First-principles data

Task: estimate the r2SCAN, with independent particles result for CaNi4O6 [No. 63].
Answer: extinction coefficient k of the film at 193 nm 0.77 and real part of the film's complex refractive index at 193 nm 1.64

Q: What does r2SCAN, with independent particles give for FePd15Cu4 [No. 123]?
A: The extinction coefficient k of the film at 193 nm is 1.53 and the real part of the film's complex refractive index at 193 nm is 0.93.